First-principles data

Calculations on Mg2Zr2Cd (I4/mmm) with MACE-MPA-0 (machine-learned potential) yield a wavenumber of the lowest-lying optical phonon at the Brillouin zone centre (negative if imaginary) of 84.86 cm-1.

Calculations on GeBi4Te7 (P-3m1) (under biaxial strain of -1% in the (0001) plane) with GFN1-xTB (tight binding) yield a wavenumber of the lowest-lying optical phonon at the Brillouin zone centre (negative if imaginary) of -147.7 cm-1.

Calculations on AgBi3S6 (P-1) (-1.6% uniaxial strain along [010]) with optPBE-vdW yield a wavenumber of the lowest-lying optical phonon at the Brillouin zone centre (negative if imaginary) of 29.82 cm-1.

With DFT (r2SCAN), we obtain for AgAcPb2Se4 (I4/mmm) (lattice parameters set to NaAcPb2Se4 values) a wavenumber of the lowest-lying optical phonon at the Brillouin zone centre (negative if imaginary) of -43.70 cm-1.

Calculations on α-nitrogen (N) (external pressure of 2 GPa) with DFT (LDA) (remark: doubtful: the result may have an error that comes from the set-up or the analysis) yield a wavenumber of the lowest-lying optical phonon at the Brillouin zone centre (negative if imaginary) of -25.98 cm-1.

Calculations on LaNiGe3 (I4mm) with DFT (r2SCAN) yield a wavenumber of the lowest-lying optical phonon at the Brillouin zone centre (negative if imaginary) of 102.2 cm-1.

Calculations on ZrRuIrSi2 (I-4m2) with hybrid DFT (HSE06) yield a wavenumber of the lowest-lying optical phonon at the Brillouin zone centre (negative if imaginary) of 95.20 cm-1.

Calculations on YPd2Al (P63/mmc) (external pressure of 9 GPa) with DFT (r2SCAN) yield a wavenumber of the lowest-lying optical phonon at the Brillouin zone centre (negative if imaginary) of 84.20 cm-1.

Calculations on GaSbAs2 (R-3m) (lattice parameters set to GaAlAs2 values) with hybrid DFT (HSE06) yield a wavenumber of the lowest-lying optical phonon at the Brillouin zone centre (negative if imaginary) of 120.9 cm-1.

Calculations on Sr2NBr (R3m) with DFT-PBEsol yield a wavenumber of the lowest-lying optical phonon at the Brillouin zone centre (negative if imaginary) of 76.35 cm-1, an average high-frequency dielectric constant of 5.176, a κl,avg (300 K) of 3.263 W m-1 K-1, a κL perpendicular to c at 300 K of 3.972 W m-1 K-1, a phonon thermal conductivity along the c-axis at 300 K of 1.845 W m-1 K-1 and a κl,avg (300 K, no isotope scattering) of 3.287 W m-1 K-1.

With hybrid DFT (HSE06), we obtain for Nb3Ir (Pm-3n) (+1% biaxial strain in the (001) plane, other dimensions held) a wavenumber of the lowest-lying optical phonon at the Brillouin zone centre (negative if imaginary) of 118.5 cm-1.

Calculations on LiO (C2/m) with DFT-PBEsol yield a wavenumber of the lowest-lying optical phonon at the Brillouin zone centre (negative if imaginary) of 215.9 cm-1, a κl,avg (300 K) of 11.84 W m-1 K-1 and a κl,avg (300 K, no isotope scattering) of 11.93 W m-1 K-1.

Calculations on LiSnGaF6 (P312) with DFT (r2SCAN) yield a wavenumber of the lowest-lying optical phonon at the Brillouin zone centre (negative if imaginary) of 85.85 cm-1, an average high-frequency dielectric constant of 2.666, an orientationally averaged refractive index in the long-wavelength limit of 1.633 and a refractive index difference ne − no of 0.027.

With DFT-PBEsol, we obtain for In4BiSb3 (I4mm) (remark: doubtful: it relaxed to a cell whose proportions differ from the given one's by over 8%) a wavenumber of the lowest-lying optical phonon at the Brillouin zone centre (negative if imaginary) of 32.44 cm-1.

With HSE06+D3, we obtain for ScI3 (R-3) (under biaxial strain of +1.5% in the (0001) plane) a wavenumber of the lowest-lying optical phonon at the Brillouin zone centre (negative if imaginary) of 39.02 cm-1.

With DFT (LDA), we obtain for ScOs2Ge2 (I4/mmm) a wavenumber of the lowest-lying optical phonon at the Brillouin zone centre (negative if imaginary) of 74.98 cm-1.

With DFT-PBEsol, we obtain for Cs3AuBr2 (I4/mmm) (on the lattice of Cs3AuI2) a wavenumber of the lowest-lying optical phonon at the Brillouin zone centre (negative if imaginary) of 19.93 cm-1.

Calculations on ZnAl2SiN4 (Pm) with hybrid DFT (HSE06) yield a wavenumber of the lowest-lying optical phonon at the Brillouin zone centre (negative if imaginary) of 162.4 cm-1.

Calculations on SrSnBr6 (Fm-3m) with hybrid DFT (HSE06) yield a wavenumber of the lowest-lying optical phonon at the Brillouin zone centre (negative if imaginary) of -33.42 cm-1.

With PET-OMAD-S+D3(BJ) (machine-learned potential), we obtain for Ga2Al4Sb3As3 (Pmm2) a wavenumber of the lowest-lying optical phonon at the Brillouin zone centre (negative if imaginary) of 43.93 cm-1.

With DFT (LDA), we obtain for L12 Pd3Sn (Pm-3m) (under biaxial strain of +3% in the (110) plane) a wavenumber of the lowest-lying optical phonon at the Brillouin zone centre (negative if imaginary) of 93.44 cm-1.

With DFT-PBEsol, we obtain for K2AuCuTe2 (C2/m) a wavenumber of the lowest-lying optical phonon at the Brillouin zone centre (negative if imaginary) of 12.76 cm-1, an average high-frequency dielectric constant of 6.505 and an orientationally averaged refractive index in the long-wavelength limit of 2.551.

With PET-OMAD-S (machine-learned potential), we obtain for Li2GeSe3 (Imm2) a wavenumber of the lowest-lying optical phonon at the Brillouin zone centre (negative if imaginary) of 49.48 cm-1.

With DFT (r2SCAN), we obtain for wurtzite Si0.5Ge0.5 ([11-20], [0001] shear strain component = +2.4%) a wavenumber of the lowest-lying optical phonon at the Brillouin zone centre (negative if imaginary) of 77.29 cm-1.

With SevenNet-l3i5 (machine-learned potential), we obtain for Hg3Zn3Se5Te (P3m1) a wavenumber of the lowest-lying optical phonon at the Brillouin zone centre (negative if imaginary) of 18.18 cm-1.

With PET-OMAD-S (machine-learned potential), we obtain for TiCuZnAl (Pmmm) a wavenumber of the lowest-lying optical phonon at the Brillouin zone centre (negative if imaginary) of 131.2 cm-1.

Calculations on HfPt2Se5Te (P3m1) (under biaxial strain of -1.6% in the (0001) plane) with r2SCAN+D3(BJ) yield a wavenumber of the lowest-lying optical phonon at the Brillouin zone centre (negative if imaginary) of 18.48 cm-1.

Calculations on Ti7VC4 (R3m) with MACE-MPA-0 (machine-learned potential) yield a wavenumber of the lowest-lying optical phonon at the Brillouin zone centre (negative if imaginary) of 190.1 cm-1.

Calculations on PdAuNiSn2 (P3m1) (under biaxial strain of +1% in the (10-10) plane) with DFT (r2SCAN) yield a wavenumber of the lowest-lying optical phonon at the Brillouin zone centre (negative if imaginary) of 54.47 cm-1.

Calculations on MgGaAlO4 (Imma) with hybrid DFT (HSE06) yield a wavenumber of the lowest-lying optical phonon at the Brillouin zone centre (negative if imaginary) of 160.5 cm-1.

Calculations on RuGe2 (C2/m) (+1% strain applied along the [100] axis) with DFT-PBEsol yield a wavenumber of the lowest-lying optical phonon at the Brillouin zone centre (negative if imaginary) of 120.3 cm-1.

With r2SCAN+D3(BJ), we obtain for Sn3Pt2S8Se2 (P3m1) (-0.5% strain applied along the [11-20] axis) a wavenumber of the lowest-lying optical phonon at the Brillouin zone centre (negative if imaginary) of 14.17 cm-1.